Calculated properties

monoclinic Br2 H6 N2 Ni1 (space group C2/m, no. 12)
functional: r2SCAN+rVV10
volume of the conventional unit cell (Z = 2): 255.2 Å³
volume per atom: 11.60 Å³

cubic Mo1 Sn1 Zr6 (space group Pm3̄, no. 200)
functional: PBEsol
conventional cell volume: 166.1 Å³
number of formula units Z: 1
volume per atom: 20.76 Å³